HfIrCu [Cmcm], (1 3 1) slab by r²SCAN → surface energy 2.15 J/m2
Al [P4132], (001) surface, 8.7 Å film by CHGNet 0.3.0 (machine-learned potential) → surface energy 0.50 J/m2; vs experiment: Al (fcc, Fm-3m): mean surface energy = 1.14 J/m²
YAlCO [R-3m], (11-20) slab, 5.2 Å film by HSE06 → surface energy 1.99 J/m2
Nb3W [R-3m], (0001) slab, 3.7 Å film by HISS (remark: doubtful: it includes the strain energy of another functional's geometry) → surface energy 2.94 J/m2
scheelite-type zirconium germanate, (1 0 1) slab, 8.8 Å film by PBEsol → surface energy 1.63 J/m2
ScHfPt6 [Fm-3m], (100) surface by r²SCAN → surface energy 2.44 J/m2
Hf3ZrN [Cm], (1 1 0) slab by r2SCAN+rVV10 → surface energy 2.39 J/m2
Sr4LaAsSe4 [I4/mmm], (1 1 2) slab by r2SCAN+rVV10 → surface energy 0.67 J/m2
Ca4IrCu [C2/c], (001) surface, 10.6 Å film by r²SCAN → surface energy 0.77 J/m2
Ba2Fe2N3 [Cmce], (1 1 0) slab, terminated by a half layer of N over Ba by r²SCAN → surface energy 0.93 J/m2
CaPt3Si [I4mm], (1 0 0) slab, 6.0 Å film by r2SCAN+SOC (remark: doubtful: it includes the strain energy of another functional's geometry) → surface energy 1.48 J/m2
rock salt indium monoselenide [Fm-3m], (2 1 1) slab by RPBE → surface energy 0.04 J/m2
Ti5N2 [C2/c], (3 1 0) slab by r²SCAN → surface energy 2.45 J/m2
Sr2Zr5N8 [Cm], (112) surface by r²SCAN → surface energy 1.03 J/m2
MnCoGe [P6_3/mmc], (10-10) slab, 7.0 Å film by PET-OMat-S (machine-learned potential) → surface energy 1.79 J/m2
Ca2NdRuO6 [Pc], (0 0 1) slab by r²SCAN (remark: may be polar) → surface energy 1.33 J/m2